Simulation summary

ZnInGaTe4 (I-4) | r2SCAN and r2SCAN+rVV10 | largest electro-optic tensor element r$_{ij}$: 6.15 pm/V | (n³r)_max: 167 pm/V | maximum electro-optic figure of merit n³r/ε (ε along the field): 14.1 pm/V
CuLi$_{2}$AsS$_{4}$ (I-42m), zinc on the lithium site, 1-in-8 replacement | r2SCAN+rVV10 | ΔE$_{sub}$: 1.42 eV
Nb2IrSi2 (C2/m) | r2SCAN | plasma energy ħω_p: 2.45 eV | rms Fermi velocity ⟨v_F²⟩^(1/2): 3.18 ×10⁵ m/s | resistivity–mean free path product (ρλ): 28.7 ×10⁻¹⁶ Ω m² | minimum plasma frequency: 2.24 eV | ω$_{p}$,max: 2.64 eV | ρλ product along the best axis: 24.7 ×10⁻¹⁶ Ω m²
PtNbB (Cmcm), neutral missing boron atom, supercell of 30 atoms | r2SCAN+rVV10 | density of states within about 0.4 eV of the Fermi energy: 0.428 states/eV per atom
ordered SnSb$_{0.5}$As$_{0.5}$ (R3m) | r2SCAN+rVV10 | average Bader volume per Sn atom: 23.9 Å3 | average Bader volume per Sb atom: 31.0 Å3 | average Bader volume per As atom: 25.7 Å3
TbTlSe$_{2}$ (R-3m), 600 K | r2SCAN+rVV10 | a-axis lattice thermal conductivity of a single 100 nm grain: 0.72 W/(m K) | κ$_{L}$ ∥ b (within one 100 nm grain): 0.72 W/(m K) | lattice thermal conductivity along the c axis within a single 100 nm grain: 0.47 W/(m K)
MgZrCdTl (Pmmm) | r2SCAN | CIE L*: 77 | CIELAB red-green coordinate a*: 1 | CIELAB yellow-blue coordinate b*: 0.00 | C* value in CIELAB color space: 1
Na2MnGeF6 (R3) | r2SCAN+U | elastic stiffness constant C$_{15}$: -3.7 GPa
Os$_{3}$MnLa$_{5}$O$_{16}$ (P-1), (010) facet, O-terminated, with O, O, La, LaOs, La, O, O, 2 O, O, 2 O and Os beneath and, on the other side, terminated by 2 O, with 2 O and OsO beneath | r2SCAN+U | mean specific surface energy: 1.45 J m⁻² | E − E$_{VBM}$ of occupied surface states: 0.61 eV | average tensile surface stress (τ$_{11}$ + τ$_{22}$)/2: 0.0 N/m
KScS$_{2}$O$_{8}$ (C2/m) | r2SCAN | average electron effective mass: 3.60 m_e
Ga$_{2}$Pr (P6/mmm) | r2SCAN | PDOS(E$_{F}$) of praseodymium 5d orbitals per eV per atom of Pr: 0.82 | PDOS(E$_{F}$) of gallium 4s orbitals per eV per atom of Ga: 0.008 | PDOS(E$_{F}$) of gallium 4p orbitals per eV per atom of Ga: 0.19
Mo$_{16}$Ta$_{18}$BaAs$_{4}$ (P4/mmm) | r2SCAN+rVV10 | specific surface energy of the easiest face in its most favourable termination: 0.87 J m⁻² | work function ϕ of the energetically favoured termination of the easiest-to-form crystal face: 2.01 eV
YbCaPBr (R3m) | r2SCAN+rVV10 | reflectivity at 450 nm: 25 % | reflectivity at 550 nm: 21 % | reflectivity at 633 nm: 18 % | reflectivity at 650 nm: 17 %
PdB (Cmcm), same cell size and shape as NiB | r2SCAN-L | density of states within about 0.2 eV of the Fermi energy: 0.217 states/eV per atom | average Fermi velocity: 7.114 10⁵ m/s
BaSrS2O8 (R-3), at 15 GPa | PBEsol (remark: without LO-TO splitting) | ω$_{max}$(Γ): 1172 cm⁻¹
CaSrNF (R3m), lithium on the strontium site | r2SCAN with HSE06 band edges (remark: further charges may be stable) | zero-phonon line (ZPL) for electron capture at q = 0: 2.06 eV | lattice relaxation energy for electron capture by the 0 charge state: 0.60 eV | average vibrational quantum for electron capture by a centre of charge 0: 45 meV | Huang–Rhys factor S (lower bound, electron capture, q = 0): 13.3 | classical nonradiative multiphonon (NMP) barrier for electron capture in charge state 0: 0.88 eV | emission peak energy for radiative electron capture in charge state 0: 1.46 eV
Ga$_{2}$Mg$_{5}$ (Ibam), (010) facet, Mg-terminated, with Ga beneath | r2SCAN | vertical relaxation of surface magnesium (negative towards the centre of the slab): -0.20 Å
GeC (P-6m2), -3% biaxial strain parallel to (0001) | HSE06 | calculated energy gap: 1.04 eV
Cu2AuGaSe4 (I-42m) | r2SCAN | mean imaginary part of the interband dielectric function from 800 to 2500 nm: 14
IrRhHf$_{2}$As$_{2}$ (Pm), phosphorus on the arsenic site, 1b position, fractional coordinates 0.62, 0.5, 0.38, optimal growth conditions for forming the defect | r2SCAN with HSE06 band edges | ΔE$_{f}$(q = 0) with the Fermi energy at the VBM: 0.65 eV
C$_{14}$H$_{18}$N$_{4}$O$_{4}$ (P2$_{1}$/c) | r2SCAN+rVV10 | atomic volume: 8.4 A^3/atom
PbGaF5 (I4/m) | r2SCAN | Pb 6s electron count per atom (filled states): 1.9 | VBM-referenced center of mass of the occupied Pb 6s partial DOS: -3.92 eV | Pb 6p electron count per atom (filled states): 0.6 | VBM-referenced center of mass of the occupied Pb 6p partial DOS: -2.84 eV | Ga 4s electron count per atom (filled states): 0.4 | VBM-referenced center of mass of the occupied Ga 4s partial DOS: -5.84 eV
Ba3Al4O9 (P-1), Mg on Al's site, site 2i at 0.41 0.18 0.81, in the growth that favours it most | r2SCAN with HSE06 band edges (remark: further charges may be stable) | defect formation energy at mid-gap: 0.21 eV
Sn$_{2}$BaF$_{6}$ (C2/c) | r2SCAN | F 2p electron count per atom (filled states): 5.7 | VBM-referenced center of mass of the occupied F 2p partial DOS: -4.13 eV
Ru$_{2}$La$_{5}$ (P-1), iridium on the ruthenium site, 1-in-8 replacement | r2SCAN | lattice parameter a: 6.854 Å | unit cell dimension b: 7.314 Å | lattice parameter c: 9.106 Å | ⟨d$_{NN}$⟩ (dopant site, 7-fold coordination): 3.029 Å | volumetric strain based on volume per atom: 0.247 %
ZnPt$_{2}$ScCa (I-4m2) | r2SCAN | elastic stiffness constant C$_{11}$: 113 GPa | elastic stiffness constant C$_{12}$: 81.1 GPa | elastic stiffness constant C$_{13}$: 85.5 GPa | elastic stiffness constant C$_{33}$: 181 GPa | elastic stiffness constant C$_{44}$: 24.2 GPa | elastic stiffness constant C$_{66}$: 46.5 GPa
Sr4CoAu (P4/mmm) | PBEsol | density of states within about 0.2 eV of the Fermi energy: 0.649 states/eV per atom | modulus of rigidity (Hill average): 8.34 GPa | isotropic Young's modulus in the Voigt–Reuss–Hill (VRH) scheme: 22.71 GPa | c$_{11}$: 40.69 GPa | c$_{12}$: 32.05 GPa | c$_{13}$: 8.74 GPa
IrSc$_{2}$O$_{5}$ (Cc) | HSE06 | calculated energy gap: 0.96 eV
Ag (100) grown on AgAlS$_{2}$ (101) | r2SCAN+rVV10 (remark: this method failed a lab check: work of separation) | work per unit area to separate the interface into two free surfaces: 1.22 J m⁻²
Ag$_{5}$Ca$_{2}$ (Ibam) | r2SCAN | Im ε$_{inter}$ at ħω = 0.5 eV: 136 | Im ε$_{inter}$ at ħω = 0.75 eV: 57 | Im ε$_{inter}$ at ħω = 1 eV: 37 | Im ε$_{inter}$ at ħω = 1.25 eV: 19 | Im ε$_{inter}$ at ħω = 1.5 eV: 11 | Im ε$_{inter}$ at ħω = 2 eV: 6.5
Sn$_{3}$Tl$_{2}$I$_{8}$ (C2/m) | r2SCAN+rVV10 | atomic volume: 43.9 A^3/atom
Mg$_{5}$CaAs$_{4}$ (P-3m1) | LMBJ (remark: doubtful: the k-points may have missed a band edge, or a crossing of bands) | average electron effective mass: 0.45 m_e